Calculated properties

We ran MACE-MPA-0 (machine-learned potential) on Pt<sub>2</sub>Co<sub>2</sub>SiGe<sub>3</sub> (space group Pm) and found that its unit cell volume is 117.2 Å³ and its number of atoms in the cell is 8. When K<sub>3</sub>U<sub>4</sub>O<sub>13</sub> (space group I4mm) is calculated with r²SCAN+U, the unit cell volume (40 atoms) is 608.0 Å³. When Co4Ga3Al (space group I4/mmm) is calculated with DFT-r2SCAN, the unit cell volume is 185.0 Å³ and the number of formula units Z is 2. When Cu2CdSnSSe3 (space group Cm) is calculated with PET-OMAD-S (machine-learned potential), the unit cell volume is 369.6 Å³ and the number of atoms in the cell is 16. When NdSmNi<sub>4</sub>Si<sub>4</sub> (space group P4/mmm) is calculated with DFT-r2SCAN, the unit cell volume (Z = 1) is 154.3 Å³ and the volume per atom is 15.43 Å³. When Mg<sub>2</sub>B<sub>2</sub>O<sub>5</sub> (space group P-1) is calculated with DFT-PBE, the unit cell volume (18 atoms) is 176.2 Å³. We ran HSEsol on AgAu (space group Pmma) and found that its unit cell volume (Z = 2) is 67.54 Å³. We ran r²SCAN+rVV10 on ordered Mg<sub>0.5</sub>Hg<sub>0.5</sub>S (space group Pna2<sub>1</sub>) and found that its unit cell volume (16 atoms) is 383.5 Å³. When HfRhCuIn (space group F-43m) is calculated with DFT-r2SCAN, the unit cell volume is 264.0 Å³ and the number of formula units Z is 4. When Sr<sub>2</sub>PtH<sub>4</sub> (space group I4/mmm) is calculated with DFT-r2SCAN, the unit cell volume (Z = 2) is 205.5 Å³. When PdCuAl<sub>2</sub> (space group P4/mmm) is calculated with MACE-MPA-0 (machine-learned potential), the unit cell volume is 55.14 Å³ and the number of formula units Z is 1. When ordered NbAs<sub>0.5</sub>P<sub>0.5</sub> (space group Cm) is calculated with PET-MAD-S 1.6 (machine-learned potential), the unit cell volume (16 atoms) is 268.1 Å³. We ran MACE-MPA-0 (machine-learned potential) on ZnAl<sub>2</sub>SeTe<sub>3</sub> (space group P1) and found that its unit cell volume (7 atoms) is 211.2 Å³. When YCu<sub>5</sub>S<sub>4</sub> (space group P-1) is calculated with r²SCAN+rVV10, the unit cell volume is 989.4 Å³ and the number of formula units Z is 6. We ran DFT (LDA) on fluorite-type PtGa<sub>2</sub> (space group Fm-3m) and found that its unit cell volume (12 atoms) is 202.0 Å³ and its volume per atom is 16.83 Å³. We ran MACE-MPA-0 (machine-learned potential) on Sc<sub>12</sub>MnCoTe<sub>4</sub> (space group P-62m) and found that its unit cell volume (18 atoms) is 396.0 Å³. When RuIrSn<sub>6</sub> (space group C222<sub>1</sub>) is calculated with DFT-r2SCAN, the unit cell volume (32 atoms) is 701.8 Å³ and the volume per atom is 21.93 Å³. When Zn2SeTe (space group P3m1) is calculated with DFT-PBE, the unit cell volume is 106.4 Å³ and the number of formula units Z is 1. When C15 HfZn2 (space group Fd-3m) is calculated with optB86b-vdW, the unit cell volume is 385.2 Å³, the number of formula units Z is 8 and the volume per atom is 16.05 Å³. We ran rev-vdW-DF2 on Sn<sub>3</sub>GeAsS<sub>2</sub>Cl (space group Pm) and found that its unit cell volume (Z = 1) is 200.6 Å³ and its volume per atom is 25.07 Å³. We ran DFT-r2SCAN on La<sub>2</sub>RhPdB<sub>2</sub>N<sub>2</sub> (space group C222) and found that its unit cell volume (Z = 6) is 683.1 Å³. We ran DFT-r2SCAN on Ba<sub>6</sub>OSe<sub>2</sub>F<sub>6</sub> (space group P-31m) and found that its unit cell volume (15 atoms) is 367.7 Å³ and its volume per atom is 24.51 Å³. When Ba<sub>6</sub>AuP<sub>2</sub>N (space group P2<sub>1</sub>/c) is calculated with r²SCAN+rVV10, the unit cell volume is 679.2 Å³ and the number of formula units Z is 2. We ran MACE-MPA-0 (machine-learned potential) on Hf2SnSb3 (space group P-4m2) and found that its unit cell volume is 140.8 Å³ and its number of atoms in the cell is 6. We ran DFT (LDA) on NbTi<sub>2</sub>C<sub>2</sub> (space group R-3m) and found that its unit cell volume (hexagonal axes, Z = 3) is 179.6 Å³. When BaCaF<sub>4</sub> (space group Cmc2<sub>1</sub>) is calculated with DFT-r2SCAN, the unit cell volume is 422.5 Å³ and the number of formula units Z is 4. We ran HSEsol on vacancy-ordered double perovskite Rb2TeBr6 (space group Fm-3m) and found that its unit cell volume is 1230 Å³ and its number of formula units Z is 4. We ran PET-MAD-S 1.6+D3(BJ) (machine-learned potential) on TePI (space group P3m1) and found that its unit cell volume is 88.86 Å³ and its number of formula units Z is 1. We ran DFT-r2SCAN on ZrGe3 (space group Cmcm) and found that its unit cell volume (16 atoms) is 293.8 Å³. We ran HISS on Y<sub>6</sub>Cd<sub>2</sub>AlIn<sub>3</sub> (space group I4mm) and found that its unit cell volume is 620.6 Å³ and its number of atoms in the cell is 24. When M'-YTaO<sub>4</sub> is calculated with DFT-PBE, the unit cell volume (12 atoms) is 151.2 Å³ and the volume per atom is 12.60 Å³. We ran DFT-PBE on Zr<sub>6</sub>Fe<sub>7</sub>Zn<sub>16</sub> (space group Fm-3m) and found that its unit cell volume is 1786 Å³ and its number of formula units Z is 4.